r2SCAN+rVV10 predicts that the hexagonal SrAg5(10-10)/hexagonal BaNiO3(10-10) interface (remark: this method failed a lab check: work of separation) has a work per unit area to separate the interface into two free surfaces of 1.57 J m⁻². r2SCAN+rVV10 gives the cubic Al(110)/orthorhombic Sc2Te3(001) interface (remark: this method failed a lab check: work of separation) a work per unit area to separate the interface into two free surfaces of 0.652 J m⁻². r2SCAN+rVV10 gives the monoclinic LiTa3O8(110)/orthorhombic K2Se3(100) interface a work per unit area to separate the interface into two free surfaces of 0.87 J m⁻², a shortest film–substrate distance of 2.57 Å and an interface dipole of 1.42 eV. r2SCAN+rVV10 gives the tetragonal Ni2B(101)/tetragonal In(001) interface a work per unit area to separate the interface into two free surfaces of 2.70 J m⁻², a shortest film–substrate distance of 2.43 Å and a work function difference (Ni2B minus In) of 0.92 eV.